Simulation summary

## YBiSe3 (R3m)
HSE06 + SOC results
largest principal hole effective mass: 0.61 m₀
DOS effective mass m*_DOS (holes): 0.72 m₀
VB effective density of states at 300 K: 1.5e+19 per cm³